We ran HSE06 + spin-orbit coupling on rock salt yttrium antimonide (Fm-3m) and found that its number density of carriers of each sign without doping at 300 K is 3.9e+20 cm^-3, its number density of carriers of each sign without doping at 600 K is 4e+20 cm^-3 and its number density of carriers of each sign without doping at 900 K is 4.2e+20 cm^-3. When Mg5Pd10Si16 (F-43m) is calculated with HSE06 + spin-orbit coupling, the number density of carriers of each sign without doping at 300 K is 3.7e+20 cm^-3, the number density of carriers of each sign without doping at 600 K is 5.3e+20 cm^-3 and the number density of carriers of each sign without doping at 900 K is 7.3e+20 cm^-3. When Bi3AsS3 (P21/m) is calculated with r2SCAN + spin-orbit coupling (remark: The undoped crystal's own electrons and holes change the coefficient by 10 μV/K or more up to 10¹⁹ per cm³ at 300 K, up to 10²⁰ at 600 K and up to 10²⁰ at 900 K, and the second set's often at heavier doping and lower temperature too. Those values hang on the gap, and on giving electrons and holes the same relaxation time. r2SCAN usually makes a gap too narrow. HSE06 gives these bands a gap of 0.05 eV), the number density of carriers of each sign without doping at 300 K is 2.1e+18 cm^-3, the number density of carriers of each sign without doping at 600 K is 1.3e+19 cm^-3 and the number density of carriers of each sign without doping at 900 K is 3.9e+19 cm^-3. When SrAg2SnSe2S2 (C2) is calculated with HSE06 + spin-orbit coupling, the number density of carriers of each sign without doping at 600 K is 4.7e+15 cm^-3 and the number density of carriers of each sign without doping at 900 K is 1.3e+17 cm^-3.